Simulation summary

* Ca2TiSnSi2O10 in P-1, P on Si's site: r2SCAN with HSE06 band edges (remark: further charges may be stable) zero-phonon line (ZPL) for hole capture at q = 0 3.83 eV, d_FC (hole capture, initial charge state 0) 1.01 eV, average phonon energy for hole capture in charge state 0 85 meV, lower bound on the HR factor for hole capture at charge 0 11.9, classical hole capture barrier (q = 0) 1.97 eV, free-to-bound emission peak (radiative hole capture, initial q = 0) 2.82 eV
* PtZnSr₃O₆ in R3̄c, platinum on the zinc site: r2SCAN with HSE06 band edges zero-phonon line (ZPL) for hole capture at q = -1 3.31 eV, d_FC (hole capture, initial charge state -1) 1.39 eV, average phonon energy for hole capture in charge state -1 52 meV, lower bound on the HR factor for hole capture at charge -1 26.8, classical hole capture barrier (q = -1) 0.66 eV, free-to-bound emission peak (radiative hole capture, initial q = -1) 1.92 eV
* NaP in P2₁2₁2₁, selenium replacing phosphorus, 4a (0.15, 0.18, 0.12): r2SCAN with HSE06 band edges zero-phonon energy for electron capture at a centre of charge +1 0.86 eV, Franck–Condon shift for electron capture at charge +1 0.73 eV, average phonon energy ⟨ħω⟩ for electron trapping at a defect of charge +1 20 meV, lower bound on the Huang–Rhys factor S for electron capture in charge state +1 36.0, classical barrier for nonradiative electron capture in the +1 charge state 0.01 eV
* ordered Hf₀.₅Ti₀.₅O₂ in P2/c, aluminum replacing titanium: r2SCAN with HSE06 band edges zero-phonon energy for electron capture at a centre of charge 0 3.85 eV, Franck–Condon shift for electron capture at charge 0 1.04 eV, average phonon energy ⟨ħω⟩ for electron trapping at a defect of charge 0 55 meV, lower bound on the Huang–Rhys factor S for electron capture in charge state 0 18.9, peak emission energy E_em for electron capture at charge 0 (if radiative) 2.81 eV
* RbMoO3(IO3) in Pna21, interstitial H: r2SCAN with HSE06 band edges zero-phonon line (ZPL) for hole capture at q = 0 2.70 eV, d_FC (hole capture, initial charge state 0) 0.88 eV, free-to-bound emission peak (radiative hole capture, initial q = 0) 1.82 eV, free-to-bound emission linewidth at room temperature (hole capture in charge state 0) 0.71 eV
* pyrochlore Sc₂Si₂O₇ in Fd3̄m, scandium self-interstitial: r2SCAN with HSE06 band edges (remark: further charges may be stable) zero-phonon line (ZPL) for hole capture at q = +2 3.78 eV, d_FC (hole capture, initial charge state +2) 0.68 eV, average phonon energy for hole capture in charge state +2 85 meV, lower bound on the HR factor for hole capture at charge +2 8.1, classical hole capture barrier (q = +2) 3.51 eV, free-to-bound emission peak (radiative hole capture, initial q = +2) 3.10 eV
* ZnP₂S₆ in C2/c, fluorine replacing sulfur, Wyckoff site 8f, x = 0.11, y = 0.09, z = 0.59: r2SCAN with HSE06 band edges zero-phonon line (ZPL) for hole capture at q = -1 1.56 eV, d_FC (hole capture, initial charge state -1) 1.00 eV, free-to-bound emission peak (radiative hole capture, initial q = -1) 0.57 eV, free-to-bound emission linewidth at room temperature (hole capture in charge state -1) 0.54 eV
* LaBa₂SbO₆ in R3̄, oxygen vacancy: r2SCAN with HSE06 band edges (remark: further charges may be stable) zero-phonon energy for electron capture at a centre of charge +1 2.98 eV, Franck–Condon shift for electron capture at charge +1 1.27 eV, average phonon energy ⟨ħω⟩ for electron trapping at a defect of charge +1 52 meV, lower bound on the Huang–Rhys factor S for electron capture in charge state +1 24.2, classical barrier for nonradiative electron capture in the +1 charge state 0.58 eV, peak emission energy E_em for electron capture at charge +1 (if radiative) 1.71 eV
* ilmenite TiMgO₃, lithium replacing magnesium: r2SCAN with HSE06 band edges zero-phonon energy for electron capture at a centre of charge 0 4.33 eV, Franck–Condon shift for electron capture at charge 0 1.23 eV, average phonon energy ⟨ħω⟩ for electron trapping at a defect of charge 0 63 meV, lower bound on the Huang–Rhys factor S for electron capture in charge state 0 19.5, classical barrier for nonradiative electron capture in the 0 charge state 1.97 eV, peak emission energy E_em for electron capture at charge 0 (if radiative) 3.11 eV
* ordered Mg₀.₇₅Cd₀.₂₅Te in P4̄3m, nitrogen replacing tellurium: r2SCAN+rVV10 with HSE06 band edges (remark: further charges may be stable) zero-phonon energy for electron capture at a centre of charge 0 2.37 eV, Franck–Condon shift for electron capture at charge 0 0.44 eV, average phonon energy ⟨ħω⟩ for electron trapping at a defect of charge 0 20 meV, lower bound on the Huang–Rhys factor S for electron capture in charge state 0 22.3, classical barrier for nonradiative electron capture in the 0 charge state 2.13 eV, peak emission energy E_em for electron capture at charge 0 (if radiative) 1.93 eV
* H-LaBO₃, lanthanum vacancy: r2SCAN with HSE06 band edges (remark: further charges may be stable) zero-phonon energy for electron capture at a centre of charge -2 4.34 eV, Franck–Condon shift for electron capture at charge -2 1.57 eV, average phonon energy ⟨ħω⟩ for electron trapping at a defect of charge -2 77 meV, classical barrier for nonradiative electron capture in the -2 charge state 1.22 eV, peak emission energy E_em for electron capture at charge -2 (if radiative) 2.77 eV, FWHM at room temperature of the luminescence from electron capture by a centre of charge -2 0.86 eV
* ordered Cd₀.₇₅Zn₀.₂₅Te in I4̄2m, tellurium on the zinc site: r2SCAN+rVV10 with HSE06 band edges (remark: further charges may be stable) zero-phonon energy for electron capture at a centre of charge +1 1.22 eV, Franck–Condon shift for electron capture at charge +1 0.39 eV, average phonon energy ⟨ħω⟩ for electron trapping at a defect of charge +1 14 meV, lower bound on the Huang–Rhys factor S for electron capture in charge state +1 27.5, classical barrier for nonradiative electron capture in the +1 charge state 0.44 eV, peak emission energy E_em for electron capture at charge +1 (if radiative) 0.83 eV
* Sr₂BN₂F in Pnma, lithium replacing strontium, Wyckoff site 4c, atomic coordinates 0.18, 0.25, 0.52: r2SCAN with HSE06 band edges (remark: further charges may be stable) zero-phonon energy for electron capture at a centre of charge 0 2.80 eV, Franck–Condon shift for electron capture at charge 0 0.63 eV, average phonon energy ⟨ħω⟩ for electron trapping at a defect of charge 0 55 meV, lower bound on the Huang–Rhys factor S for electron capture in charge state 0 11.5, classical barrier for nonradiative electron capture in the 0 charge state 1.85 eV, peak emission energy E_em for electron capture at charge 0 (if radiative) 2.17 eV
* ZnMg₂O₃ in P3̄m1, oxygen vacancy, crystallographic site 2d, x/a = 1/3, y/b = 2/3, z/c = 0.83: r2SCAN with HSE06 band edges (remark: further charges may be stable) zero-phonon line (ZPL) for hole capture at q = +1 2.66 eV, d_FC (hole capture, initial charge state +1) 1.04 eV, average phonon energy for hole capture in charge state +1 55 meV, lower bound on the HR factor for hole capture at charge +1 19.0, classical hole capture barrier (q = +1) 0.63 eV, free-to-bound emission peak (radiative hole capture, initial q = +1) 1.62 eV